Simulation summary

Ta2Cu in Fmmm by r2SCAN => unit cell volume (Z = 4) 191.4 Å³
LiLa2NbO6 in P21/c by r2SCAN => unit cell volume 258.0 Å³, number of atoms in the cell 20
Sr4Ag2Cu2Bi3As in Imm2 by PET-OMat-S (machine-learned potential) => unit cell volume 680.7 Å³, number of formula units Z 2, volume per atom 28.36 Å³
Sc2HfCo4Ge2Si2 in Immm by r2SCAN => unit cell volume 314.4 Å³, number of atoms in the cell 22
Ca2RhAu3Ge4 in P-4m2 by r2SCAN => unit cell volume (Z = 1) 197.8 Å³, volume per atom 19.78 Å³
Ba4AuPSeS in Pm by PET-OMAD-S (machine-learned potential) => unit cell volume 549.4 Å³, number of atoms in the cell 16, volume per atom 34.34 Å³
FeCoPd4Ni10 in C2/m by PET-OMat-S (machine-learned potential) => unit cell volume 390.8 Å³, number of formula units Z 2
GaAl5N6 in P3m1 by PET-OMat-S (machine-learned potential) => unit cell volume 130.1 Å³, number of formula units Z 1
Sn2FeNbO6 in P4/mmm by PBE (remark: not the ground state) => unit cell volume 127.2 Å³, number of atoms in the cell 10
Na2SiSTe2 in I4mm by PET-OMat-S (machine-learned potential) => unit cell volume (12 atoms) 344.4 Å³
RaO in Fm-3m by r2SCAN => unit cell volume 188.2 Å³, number of atoms in the cell 8
Cs2NaInI4 in P2/m by r2SCAN => unit cell volume 383.3 Å³, number of formula units Z 1, volume per atom 47.91 Å³